Calculated properties

| crystal | symmetry | functional | result |
|---|---|---|---|
| B3P2Sb | Imm2 | PET-OMAD-S (machine-learned potential) | conventional cell volume (Z = 2) 159.9 Å³ |
| Ga4Y5 | C2/m | r2SCAN meta-GGA | unit cell volume (18 atoms) 446.9 Å³ |